First-principles data

r²SCAN+rVV10 predicts that monoclinic Sr₂VS₄ (space group #11) has an EFG tensor eigenvalue Vzz for V of 7.40 ×10²¹ V/m², a ηQ(V) of 0.34, a magnitude of e²qQ/h at the V site of 9.30 MHz and a highest V NQR frequency of 1.97 MHz.